{"formula": "Rh3Sn", "sg": "P63/mmc", "xc": "r²SCAN", "unit cell volume (Z = 2) [Å³]": 120.9}
{"formula": "TiSi", "sg": "P213", "xc": "DFT-LDA", "unit cell volume [Å³]": 117.0, "number of formula units Z": 4}
{"formula": "BaRuRhP2", "sg": "I-4m2", "xc": "r²SCAN", "unit cell volume [Å³]": 199.4, "number of formula units Z": 2}
{"formula": "Y3Sc2Ga2N7", "sg": "I4/mmm", "xc": "GGA-PBEsol", "unit cell volume [Å³]": 345.3, "number of formula units Z": 2, "volume per atom [Å³]": 12.33}
{"formula": "smithsonite (ZnCO3)", "sg": "R-3c", "xc": "PET-MAD-S 1.6 (machine-learned potential)", "unit cell volume (hexagonal axes, Z = 6) [Å³]": 280.2}
{"formula": "hcp Cu", "xc": "EAM (force field)", "unit cell volume [Å³]": 23.95, "number of atoms in the cell": 2}
{"formula": "rutile GeO2", "xc": "GGA-PBE", "unit cell volume (Z = 2) [Å³]": 58.62}
{"formula": "Fe2CoPdNi2", "sg": "#12", "xc": "GGA-PBEsol", "unit cell volume (Z = 2) [Å³]": 138.0}
{"formula": "ZrPd2Cu", "sg": "#139", "xc": "SevenNet-l3i5 (machine-learned potential)", "unit cell volume (Z = 2) [Å³]": 127.8}
{"formula": "MnFe3", "sg": "#123", "xc": "PET-OMat-S (machine-learned potential)", "unit cell volume (4 atoms) [Å³]": 44.93, "volume per atom [Å³]": 11.23}
{"formula": "Ga6P3As2Sb", "sg": "P-4m2", "xc": "r²SCAN", "unit cell volume (Z = 1) [Å³]": 268.5}
{"formula": "TaTi2IrO8", "sg": "#47", "xc": "r²SCAN", "unit cell volume [Å³]": 131.3, "number of atoms in the cell": 12, "volume per atom [Å³]": 10.94}